First-principles data

## WSSe, 2D sheet, bilayer, one layer rotated by 180°, Se at the hollow site
LDA (VWN) results
calculated minimum direct band gap: 1.197 eV

## wurtzite SiC
revPBE results
calculated minimum direct band gap: 4.271 eV
experiment: SiC (cubic, F-43m): smallest direct gap = 6.0 eV (300 K)

## zinc-blende InP [F-43m, no. 216], -0.75% isotropic strain within the (111) plane
DFT-PBEsol results
calculated minimum direct band gap: 0.583 eV
experiment: unstrained InP (F-43m): band gap = 1.34 eV (298 K)

## clausthalite (PbSe)
GW (G0W0 from PBE) results
calculated minimum direct band gap: 0.594 eV
experiment: smallest direct gap = 0.29 eV (rocksalt, 300 K, direct)

## Zn2STe [R3m]
HSE06@PBE results
calculated minimum direct band gap: 1.036 eV

## InCsSeTe [Pmm2, no. 25]
PBE0 results
calculated minimum direct band gap: 1.671 eV

## NaCl-type BaSe, +1% isotropic strain within the (001) plane
GW (G0W0 from PBE) results
calculated minimum direct band gap: 3.344 eV
experiment: unstrained BaSe (NaCl structure, Fm-3m): smallest direct gap = 3.66 eV (2 K, at X)

## Mg2SrN2 [P-3m1, no. 164], constrained to the CaMg2N2 lattice
DFT (r2SCAN) results
calculated minimum direct band gap: 3.020 eV

## rock-salt NaF, uniaxial [111] strain of +2%
HSE06@PBE results
calculated minimum direct band gap: 8.362 eV
experiment: unstrained NaF (Fm-3m): band gap = 11.0 eV

## GeSb2Te4, 2D sheet, uniaxial Δa/a0 = +1%, with a the shortest lattice vector
HSE06@PBE results
calculated minimum direct band gap: 1.187 eV

## Be2CaAs2(11-20) slab [P-3m1, no. 164], 11.4 Å thick
hybrid DFT (HSE06) results
calculated minimum direct band gap: 2.184 eV

## BiNaO2 [P4mm, no. 99]
HSE06@PBE results
calculated minimum direct band gap: 2.068 eV